First-principles data

NbBaKO4 in No. 39
functional: HSE
unit cell volume (28 atoms): 440.7 Å³
volume per atom: 15.74 Å³